{"compound": "A15 Mo3Os", "space_group": "Pm-3n", "method": "DFT (r2SCAN)", "volumetric mass density [g/cm^3]": 12.94, "ΔE vs. competing phases [meV atom⁻¹]": 26, "energy of cohesion [eV atom⁻¹]": 6.24, "electronic DOS g(EF) [per eV per atom]": 0.91, "experiment": "density 13.1 g/cm³ (approximate)"}
{"compound": "Y2GeI2", "space_group": "R-3m", "method": "r2SCAN+rVV10", "calculated electronic band gap [eV]": 0.38}